DFT results

crystal & space group & functional & remark & formation energy from the elements [eV/atom] & experiment \\
\hline
Co$_{2}$Ga$_{3}$Hf$_{3}$Ir & P-62m & DFT-r2SCAN & - & -0.61 & - \\
InGa2NAs2 & Imm2 & LAK & doubtful: it includes the strain energy of another functional's geometry & -0.22 & - \\
AlNiPdPt & Pmmm & DFT-r2SCAN & - & -0.63 & - \\
Cl$_{6}$Fr$_{2}$Hf & P-3m1 & DFT-HSE06 & - & -2.12 & - \\
AuCaIr & Imma & DFT-PBEsol & - & -0.45 & - \\
Br$_{4}$OTe & I4/m & DFT (LDA) & doubtful: it includes the strain energy of another functional's geometry & -0.58 & - \\
antifluorite K$_{2}$S & - & DFT-HSE06 & - & -1.15 & formation enthalpy = -91 kcal/mol (298 K) \\
GeO$_{4}$Sn$_{2}$ & P-1 & r²SCAN+rVV10 & - & -1.60 & - \\
C$_{3}$Sc$_{2}$Ta$_{4}$Zn$_{3}$ & C2/c & DFT-r2SCAN & - & -0.58 & - \\
BeCe$_{2}$S$_{4}$ & P2$_{1}$/m & DFT-r2SCAN & - & -2.02 & - \\
Hf3Pt2NiSi3 & P3m1 & SCAN & - & -1.13 & - \\
Li2MnSiO4(CO3) & P21/m & r²SCAN+U & - & -2.21 & - \\